Calculated properties

With PBE+D3(BJ), we obtain for 14H-CdI2 in P3m1 a unit cell volume (Z = 7) of 743.7 Å³.

Calculations on Co7Pd in P-6m2, No. 187 with PBEsol yield a unit cell volume (8 atoms) of 87.39 Å³.

Calculations on Hf3Ti in Imm2, No. 44 with PBE yield a unit cell volume (8 atoms) of 169.9 Å³ and a volume per atom of 21.24 Å³.

Calculations on ThFeAsN in P4/nmm with r2SCAN yield a unit cell volume (Z = 2) of 145.0 Å³.

Calculations on FeK3O4 in Pnma, No. 62 with r2SCAN+U yield a unit cell volume of 537.6 Å³ and a number of atoms in the cell of 32.

With LDA, we obtain for CoCuAl6 in P-6m2 a unit cell volume (Z = 1) of 112.3 Å³ and a volume per atom of 14.04 Å³.

With SevenNet-0 (machine-learned potential), we obtain for Cu4Ge3SiY3 in Imm2, No. 44 a unit cell volume (22 atoms) of 387.7 Å³ and a volume per atom of 17.62 Å³.

With LDA, we obtain for Si2CGe in Pmn21 a unit cell volume of 114.2 Å³ and a number of atoms in the cell of 8.

With vdW-DF-cx, we obtain for B2 RuV a unit cell volume (Z = 1) of 26.56 Å³ and a volume per atom of 13.28 Å³.

With r2SCAN+U, we obtain for BaCaCrF7 in P21/c, No. 14 a unit cell volume (Z = 4) of 566.4 Å³ and a volume per atom of 14.16 Å³.

Calculations on As4Ga2In5P3 in R3m, No. 160 with HSE06 yield a unit cell volume (hexagonal axes) of 1080 Å³ and a number of atoms in the cell of 42.

Calculations on FrLuTe2 in P63/mmc, No. 194 with mBEEF yield a unit cell volume (8 atoms) of 317.1 Å³ and a volume per atom of 39.63 Å³.

Calculations on PdPt5Sn2 in I4/mmm, No. 139 with r2SCAN yield a unit cell volume (Z = 2) of 259.8 Å³ and a volume per atom of 16.24 Å³.

Calculations on AlCuMo2 in I4/mmm, No. 139 with r2SCAN yield a unit cell volume (Z = 2) of 115.1 Å³ and a volume per atom of 14.39 Å³.

With PET-OMat-S (machine-learned potential), we obtain for B2 RhAl in Pm-3m a unit cell volume of 27.02 Å³, a number of formula units Z of 1 and a volume per atom of 13.51 Å³.

With r2SCAN+rVV10, we obtain for B2O5Pb2 in P21/c, No. 14 a unit cell volume (36 atoms) of 492.8 Å³.

Calculations on CuLiNpO4 in Imma, No. 74 with r2SCAN yield a unit cell volume (Z = 4) of 355.3 Å³ and a volume per atom of 12.69 Å³.

With r2SCAN+D3(BJ)-ATM, we obtain for GaNTi2 MAX phase a unit cell volume of 102.1 Å³ and a number of formula units Z of 2.

Calculations on cubic perovskite O3PbTi with PBEsol yield a unit cell volume of 60.15 Å³ and a number of atoms in the cell of 5.

Calculations on Mg3WO6 in R3 with MACE-MPA-0 (machine-learned potential) yield a unit cell volume (hexagonal axes, 30 atoms) of 332.1 Å³.

Calculations on cubic CZr2 with r2SCAN yield a unit cell volume (48 atoms) of 838.1 Å³.

With vdW-DF, we obtain for InLi2SbZn2 in R3m, No. 160 a unit cell volume (hexagonal axes) of 403.2 Å³ and a number of atoms in the cell of 18.

Calculations on O5TaV in P-1, No. 2 with CHGNet 0.3.0 (machine-learned potential) yield a unit cell volume (Z = 2) of 164.1 Å³.

Calculations on LaP2Ru2 in I4/mmm, No. 139 with PW91 yield a unit cell volume of 179.0 Å³ and a number of formula units Z of 2.

With GAM, we obtain for FeMoAl in P-3m1 (remark: not the ground state) a unit cell volume of 84.06 Å³ and a number of atoms in the cell of 6.

Calculations on Au2Cu2SbSn in I4mm, No. 107 with r2SCAN+rVV10 yield a unit cell volume (12 atoms) of 217.7 Å³.

Calculations on BaCaO6V2 in Cmcm, No. 63 with PBE+U yield a unit cell volume of 481.6 Å³ and a number of atoms in the cell of 40.

With OFR2, we obtain for HfSn2GeO8 in C2/m a unit cell volume of 276.0 Å³ and a number of formula units Z of 2.

With r2SCAN, we obtain for Ni2TaSi in Imm2 a unit cell volume (128 atoms) of 1601 Å³.

With MS2, we obtain for Ba3Se7Th in Imm2, No. 44 a unit cell volume of 695.6 Å³ and a number of atoms in the cell of 22.

With LDA, we obtain for ReS2Se2W in Cm, No. 8 a unit cell volume of 217.7 Å³, a number of atoms in the cell of 12 and a volume per atom of 18.14 Å³.

With SevenNet-l3i5+D3(BJ) (machine-learned potential), we obtain for CdS in R3m a unit cell volume (hexagonal axes, 36 atoms) of 909.2 Å³ and a volume per atom of 25.25 Å³.